{"formula": "BaO6SnSrTi", "sg": "F-43m", "xc": "DFT-PBEsol", "conventional cell volume [Å³]": 517.8, "number of formula units Z": 4, "volume per atom [Å³]": 12.95}
{"formula": "AsBeK", "sg": "Cmcm", "xc": "hybrid DFT (HSE06)", "conventional cell volume [Å³]": 320.0, "number of atoms in the cell": 12, "volume per atom [Å³]": 26.67}
{"formula": "NbO5W", "sg": "I4mm", "xc": "DFT-PBE", "conventional cell volume [Å³]": 261.0, "number of formula units Z": 2}
{"formula": "ordered AlW0.5Mo0.5", "sg": "C2/m", "xc": "DFT (r2SCAN)", "conventional cell volume [Å³]": 121.2, "number of atoms in the cell": 8}
{"formula": "La2LiN6", "sg": "C2/m", "xc": "DFT (r2SCAN)", "conventional cell volume [Å³]": 277.6, "number of atoms in the cell": 18}
{"formula": "SSeSn", "sg": "R3m", "xc": "r2SCAN+D3(BJ)", "conventional cell volume (hexagonal axes, Z = 3) [Å³]": 215.0}
{"formula": "Ag2CoSnS4", "sg": "I-42m", "xc": "DFT-PBEsol", "conventional cell volume [Å³]": 344.0, "number of atoms in the cell": 16, "volume per atom [Å³]": 21.50}
{"formula": "Cd3Se4Sn", "sg": "I-42m", "xc": "MACE-MPA-0 (machine-learned potential)", "conventional cell volume [Å³]": 521.4, "number of formula units Z": 2}
{"formula": "SSe3W2", "sg": "P21/m", "xc": "MACE-MPA-0+D3(BJ) (machine-learned potential)", "conventional cell volume [Å³]": 239.8, "number of formula units Z": 2, "volume per atom [Å³]": 19.98}
{"formula": "CoIrSi4Ti2Zr2", "sg": "C222", "xc": "HSE12s", "conventional cell volume [Å³]": 314.0, "number of atoms in the cell": 20}
{"formula": "BaCuPtZn", "sg": "R3m", "xc": "DFT (r2SCAN)", "conventional cell volume (hexagonal axes) [Å³]": 276.7, "number of formula units Z": 3}
{"formula": "Au6S5Tl4", "sg": "P31m", "xc": "r2SCAN+rVV10", "conventional cell volume [Å³]": 383.4, "number of formula units Z": 1}
{"formula": "ordered Mg0.4Zn0.6O", "sg": "R3m", "xc": "DFT-PBEsol", "conventional cell volume (hexagonal axes) [Å³]": 355.1, "number of atoms in the cell": 30}
{"formula": "NaNiO2", "sg": "P21/c", "xc": "WC", "conventional cell volume (8 atoms) [Å³]": 78.22}
{"formula": "Cu2Ge4VZr", "sg": "P4mm", "xc": "DFT (r2SCAN)", "conventional cell volume [Å³]": 121.7, "number of atoms in the cell": 8}
{"formula": "As2NSr4", "sg": "I4/mmm", "xc": "r2SCAN+SOC", "conventional cell volume [Å³]": 395.5, "number of atoms in the cell": 14}
{"formula": "CsZn2TlSb2", "sg": "P-3m1", "xc": "r2SCAN+rVV10", "conventional cell volume [Å³]": 192.2, "number of formula units Z": 1}
{"formula": "SSe5Ti2Zr", "sg": "P3m1", "xc": "r2SCAN+D3(BJ)", "conventional cell volume [Å³]": 203.2, "number of atoms in the cell": 9}
{"formula": "Mn2STe", "sg": "R3m", "xc": "DFT-PBE", "conventional cell volume (hexagonal axes) [Å³]": 317.5, "number of formula units Z": 3, "volume per atom [Å³]": 26.46}
{"formula": "As3OsPSi4", "sg": "P1", "xc": "DFT (r2SCAN)", "conventional cell volume (9 atoms) [Å³]": 165.1, "volume per atom [Å³]": 18.34}
{"formula": "BaHgTe2", "sg": "C2/m", "xc": "r2SCAN+rVV10", "conventional cell volume [Å³]": 314.9, "number of formula units Z": 2, "volume per atom [Å³]": 39.36}
{"formula": "C3HfTaV", "sg": "P-3m1", "xc": "r2SCAN+SOC", "conventional cell volume (Z = 2) [Å³]": 129.7}
{"formula": "Hf2Se4Te2Zr", "sg": "Cm", "xc": "rev-vdW-DF2", "conventional cell volume [Å³]": 481.4, "number of formula units Z": 2}
{"formula": "ordered Ba0.5Sr0.5H2", "sg": "P4/mmm", "xc": "DFT (r2SCAN)", "conventional cell volume (6 atoms) [Å³]": 113.4}
{"formula": "InO8Sb2Y", "sg": "P2/c", "xc": "hybrid DFT (HSE06)", "conventional cell volume [Å³]": 296.4, "number of formula units Z": 2}
{"formula": "RbSb2", "sg": "C2/m", "xc": "MACE-MPA-0 (machine-learned potential)", "conventional cell volume [Å³]": 503.8, "number of atoms in the cell": 12}
{"formula": "WSeS (tungsten sulfide selenide)", "sg": "Cm", "xc": "rev-vdW-DF2", "conventional cell volume [Å³]": 349.1, "number of formula units Z": 6, "volume per atom [Å³]": 19.40}
{"formula": "MgCo4Zn3", "sg": "P4/mmm", "xc": "DFT-PBEsol", "remark": "doubtful: it relaxed to a cell whose proportions differ from the given one's by over 8%", "conventional cell volume [Å³]": 96.07, "number of formula units Z": 1, "volume per atom [Å³]": 12.01}
{"formula": "Ti2TaPd3Si3", "sg": "Amm2", "xc": "MACE-MPA-0 (machine-learned potential)", "conventional cell volume [Å³]": 268.3, "number of atoms in the cell": 18}
{"formula": "Hg2Zn3S4Se", "sg": "Imm2", "xc": "Stillinger-Weber (force field)", "conventional cell volume [Å³]": 447.8, "number of formula units Z": 2}
{"formula": "CSnTiZr", "sg": "P-3m1", "xc": "DFT (r2SCAN)", "conventional cell volume (Z = 2) [Å³]": 131.8}
{"formula": "Ni6Sc3Si2", "sg": "Im-3m", "xc": "DFT (r2SCAN)", "conventional cell volume [Å³]": 597.1, "number of atoms in the cell": 44}